Calculated properties

formula  symmetry  theory  result
Rh2FeAl  No. 225  DFT-r2SCAN  largest atomic moment 3.44 μB; magnetisation 0.99 T; size of the spin polarisation at Fermi level 77 %; lead of parallel spins over the best other order 117 meV per magnetic atom
CaMnS2  No. 15  r2SCAN+rVV10  largest atomic moment 4.33 μB; magnetisation 0.00 T; lead of parallel spins over the best other order -51.2 meV per magnetic atom